First-principles data

Crystal  Space group  Functional  Result
pyrochlore Ca₂O₇Ru₂  -  r2SCAN+U  total magnetic moment per formula unit 0.00 μB
STaTl₈  #164  r2SCAN+rVV10  total magnetic moment 0.00 μB per formula unit